formula	symmetry	system	functional	result
Be$_3$TeSe$_2$	P3$_1$, #144	temperature: 300	Boltzmann equation in r2SCAN+rVV10	orientation-averaged phonon thermal conductivity at 300 K from r²SCAN Boltzmann transport calculations 36.90 W/m-K; smallest principal value of the lattice thermal conductivity tensor at 300 K from r²SCAN with van der Waals interactions 36.6 W/m-K; κ$_L$,max/κ$_L$,min at 300 K (r2SCAN, BTE) 1.01; mean relative phonon linewidth at 300 K (BTE, r2SCAN) 0.25 %; off-diagonal fraction κ$_{OD}$/κ$_L$ at 300 K (BTE, r2SCAN) 0.47 %
CsCdAs	P4/nmm, #129	temperature: 300	Boltzmann equation in r2SCAN+rVV10	orientation-averaged phonon thermal conductivity at 300 K from r²SCAN Boltzmann transport calculations 1.73 W/m-K; lowest principal lattice thermal conductivity at 300 K from the phonon Boltzmann equation with r2SCAN force constants 0.77 W/m-K; κ$_L$,max/κ$_L$,min at 300 K (r2SCAN, BTE) 2.86; mean relative phonon linewidth at 300 K (BTE, r2SCAN) 3.26 %; off-diagonal fraction κ$_{OD}$/κ$_L$ at 300 K (BTE, r2SCAN) 4.01 %
Si$_4$BC$_4$P	R3m, #160	temperature: 300, grain: 20	Boltzmann equation in r2SCAN+rVV10	orientation-averaged phonon thermal conductivity at 300 K from r²SCAN Boltzmann transport calculations 321.69 W/m-K; lowest principal lattice thermal conductivity at 300 K from the phonon Boltzmann equation with r2SCAN force constants 233.97 W/m-K; κ$_L$,max/κ$_L$,min at 300 K (r2SCAN, BTE) 1.56; mean relative phonon linewidth at 300 K (BTE, r2SCAN) 0.13 %; off-diagonal fraction κ$_{OD}$/κ$_L$ at 300 K (BTE, r2SCAN) 0.16 %; average lattice thermal conductivity at 300 K for a grain size of 20 nm (r2SCAN+rVV10) 28.78 W/m-K
Mg$_3$ZnO$_4$	Pm$\bar{3}$m, #221	temperature: 300	Boltzmann equation in r2SCAN	orientation-averaged phonon thermal conductivity at 300 K from r²SCAN Boltzmann transport calculations 22.88 W/m-K; κ$_{lat}$ along the lowest-conductivity axis (T = 300 K, r²SCAN) 22.9 W/m-K; κ$_L$,max/κ$_L$,min at 300 K (r2SCAN, BTE) 1.00; mean relative phonon linewidth at 300 K (BTE, r2SCAN) 1.52 %; off-diagonal fraction κ$_{OD}$/κ$_L$ at 300 K (BTE, r2SCAN) 2.73 %